Computed values

* Mn<sub>4</sub>GaAlC<sub>2</sub> in P-6m2, hexagonal: r2SCAN elastic modulus c<sub>11</sub> 313 GPa, elastic modulus c<sub>12</sub> 77.9 GPa, elastic modulus c<sub>13</sub> 99.2 GPa, elastic modulus c<sub>33</sub> 317 GPa, elastic modulus c<sub>44</sub> 94.0 GPa
* FeGa<sub>2</sub>SeS<sub>3</sub> in P1, triclinic: r2SCAN elastic modulus c<sub>44</sub> 38.7 GPa, elastic modulus c<sub>55</sub> 38.0 GPa, elastic modulus c<sub>66</sub> 37.6 GPa, elastic modulus c<sub>14</sub> 0.4 GPa, elastic modulus c<sub>15</sub> -2.4 GPa, elastic modulus c<sub>16</sub> 1.7 GPa
* Sc<sub>3</sub>As<sub>2</sub>S in Immm, orthorhombic, at 15 GPa: r2SCAN lowest zone-center optical phonon frequency (negative if imaginary) 121.5 1/cm
* V<sub>2</sub>Pd<sub>8</sub>Al in C2/m, monoclinic: r2SCAN elastic modulus c<sub>44</sub> 91.6 GPa, elastic modulus c<sub>55</sub> 37.2 GPa, elastic modulus c<sub>66</sub> 86.8 GPa, elastic modulus c<sub>15</sub> -17.4 GPa, elastic modulus c<sub>25</sub> -3.9 GPa, elastic modulus c<sub>35</sub> 13.3 GPa
* ScMnS<sub>3</sub> in Pnma, orthorhombic: PBEsol density of states N(E) averaged over approximately E<sub>F</sub> ± 0.4 eV 0.527 states/eV per atom, spin polarization near the Fermi level -19.06 %, largest on-site spin moment 3.185 Bohr magnetons
* Sc4Mg2Zr in Cmmm: r2SCAN paramagnetic Curie–Weiss temperature 126 K
* Y<sub>3</sub>InO in Pm-3m, cubic: optB86b-vdW density of states N(E) averaged over approximately E<sub>F</sub> ± 0.2 eV 0.574 states/eV per atom
* MgB<sub>2</sub>C<sub>2</sub> in Cmce, orthorhombic: HSE06 + spin-orbit coupling undoped electrical conductivity over relaxation time at 900 K 0.00022 ×10¹⁸ per Ω m s
* TiZn2Ga in P4/mmm, on the lattice of VZn2Ga: HSE06 lowest zone-center optical phonon frequency (negative if imaginary) 162.7 1/cm
* Ta2Mn3Ir in R-3m: r2SCAN + spin-orbit coupling orbital moment of Mn for a-axis magnetisation 0.030 Bohr magnetons
* Yb<sub>2</sub>CuOsO<sub>6</sub> in C2/m, monoclinic: r2SCAN+U EFG V<sub>zz</sub> (Cu) -9.67 ×10²¹ V/m², asymmetry parameter of the electric field gradient at Cu 0.13, magnitude of the Cu quadrupole coupling constant 51.4 MHz, maximum copper nuclear quadrupole resonance (NQR) frequency 25.8 MHz
* Sr<sub>2</sub>CaO<sub>3</sub> in Fddd, orthorhombic: HSE06 calculated direct band gap 4.89 eV
* chalcopyrite CdSiSb<sub>2</sub>: r2SCAN+rVV10 bulk modulus K 54 GPa
* Ca<sub>4</sub>NSbTe in Cmcm, orthorhombic: DD-r2SCANH calculated band gap E<sub>g</sub> 1.73 eV
* CdSbAs in P3m1, trigonal: LDA bulk modulus K 71 GPa
* Bi<sub>8</sub>Rh<sub>8</sub>O<sub>27</sub> in P-4m2, tetragonal: r2SCAN crystallographic density D<sub>x</sub> 9.14 g/cm³, formation energy with respect to competing phases 2 meV per atom, cohesive energy E<sub>c</sub> 4.35 eV/atom, total DOS at the Fermi energy 0.41 per eV per atom